First-principles data

Task: estimate the HSE06 result for filled skutterudite BaFe4P12.
Answer: magnitude of the largest Fe magnetic moment within atomic spheres 1.16 μ_B